Sr3P2 [I-42d, tetragonal] by AMSET without the carriers' screening of phonons (r2SCAN's bands fitted to HSE06's, with spin-orbit coupling) → POP share of the total electron scattering rate at 600 K (pure crystal) 95 %, thermoelectric power factor (PF) anisotropy ratio, best/worst axis, with electron doping optimised for the best axis (AMSET, T = 600 K) 2.8, n-type PF_max at 600 K (AMSET, best axis) 2.2 μW/(cm K²), n-type electrical conductivity from AMSET at a carrier density of 10¹⁹ cm⁻³ and T = 600 K 20 S/cm, μn from AMSET at 600 K and 10¹⁹ electrons/cm³ 13 cm²/Vs